compound, space group, system, theory, exfoliation energy in HSE06+MBD-FI [meV/Å²]
ScSbO3, #148, "scheme: MBD-FI, parts: layers", HSE06+MBD-FI (on r2SCAN+rVV10's structures), 11.6